DFT results

DFT-HSE06 predicts that KLaS2 (R-3m) has a unit-cell volume (hexagonal axes, 12 atoms) of 350.0 Å³.
HSEsol gives Ti3Si (Fm-3m) a unit-cell volume (Z = 4) of 240.2 Å³ and a volume per atom of 15.01 Å³.
r²SCAN+D3(BJ) gives S3SeSn4Te4 (Cm) a unit-cell volume of 681.8 Å³ and a number of formula units Z of 2.
DFT-r2SCAN gives CMoV (P3m1) a unit-cell volume of 34.84 Å³, a number of formula units Z of 1 and a volume per atom of 11.61 Å³.
DFT-r2SCAN predicts that As2OTi6 (C2/m) has a unit-cell volume (18 atoms) of 262.4 Å³ and a volume per atom of 14.58 Å³.
HSEsol gives LaPdSi (I41md) a unit-cell volume of 260.9 Å³ and a number of formula units Z of 4.
SCAN gives hexagonal CdSe a unit-cell volume (4 atoms) of 114.7 Å³ and a volume per atom of 28.68 Å³.
HSE06+D3 gives AgCuHgGeSe4 (I-4) a unit-cell volume of 381.3 Å³ and a number of formula units Z of 2.
optB88-vdW gives Sc2SeTe (P3m1) a unit-cell volume (12 atoms) of 303.3 Å³.
DFT-r2SCAN predicts that BeO7Si2Sr2 (P42/mnm) has a unit-cell volume (48 atoms) of 604.8 Å³.
DFT-r2SCAN predicts that Zr5VAu2 (P-4m2) (remark: not the ground state) has a unit-cell volume of 160.5 Å³ and a number of atoms in the cell of 8.
DFT-r2SCAN gives Co2CuNiZr8 (P422) a unit-cell volume (12 atoms) of 220.7 Å³.
DFT (LDA) gives N2NbTa (P-6m2) a unit-cell volume of 41.84 Å³ and a number of formula units Z of 1.
PET-MAD-S 1.6 (machine-learned potential) gives BaO6PbS (P312) a unit-cell volume (Z = 1) of 131.5 Å³.
r²SCAN+D3(BJ)-ATM gives C6H6O4 (P21) a unit-cell volume of 296.7 Å³ and a number of formula units Z of 2.
MACE-MPA-0 (machine-learned potential) gives NaBSe2 (Amm2) a unit-cell volume of 203.4 Å³ and a number of formula units Z of 2.